We ran DFT (PBEsol) on ZrGe2O6 (space group Cm) and found that its unit-cell volume (Z = 2) is 197.1 Å³.